According to PBEsol, Zr3CdN [Pm-3m] has a logarithmic average phonon frequency ω_log of 15.9 meV, a defect-free London length λ_L of 70 nm, a clean-limit coherence length of 1192 nm and a λ_ep⟨(ħω)²⟩ of 187 meV².

According to r2SCAN+rVV10, Rb5I3BrCl [I4mm] has a calculated density of 3.44 g cm⁻³ and an E_coh per atom of 2.99 eV/atom.